| crystal | symmetry | theory | X-ray linear dichroism (XLD) at the phosphorus K edge [Mb] | BSE depth of the lowest-energy P K-edge XAS peak below the CBM [eV] |
|---|---|---|---|---|
| RbLi₂P | Pmmn | BSE on r²SCAN | 0.30 | -0.4 |